Calculated properties

C2 Nb1 Ta1 (Pmm2, orthorhombic) | MACE-MPA-0 (machine-learned potential) | unit-cell volume: 46.94 Å³ | number of formula units Z: 1